At the r²SCAN level, the (111) surface of NpBe13 (Fm-3c) (ending in 3 Be over Be) shows a vacuum work function of 4.7 eV. According to BLYP, a film, in (100) orientation, of Fe7 Ni3 (~13 Å slab cut parallel to the {110} planes of the cubic parent structure) has a vacuum work function of 3.7 eV. At the r²SCAN level, the (110) facet of kesterite Cu2BeSnSe4 (half a layer of Se termination above CuBe) shows a vacuum work function of 5.6 eV. According to GGA-PBEsol, a (010) film of CuGeSiP3 (about 8 Å thick (on the ordered crystal's own axes), with Sb for the outermost P) has a vacuum work function of 4.8 eV. According to r²SCAN, the (10-10) surface of SrHgSn (P63mc) (ending in half a plane of Sr over HgSn) has a vacuum work function of 2.3 eV. According to GGA-PBEsol, the (001) facet of monoclinic Na1 O2 S1 (P2/c, no. 13) (t_film = 8.6 Å) has a vacuum work function of 3.9 eV. At the r²SCAN level, the (40-1) surface of Y6C2N (C2/m) shows a vacuum work function of 3.2 eV. At the r²SCAN level, the (105) facet of tetragonal Al1 W2 (I4/mmm, no. 139) shows a vacuum work function of 4.4 eV.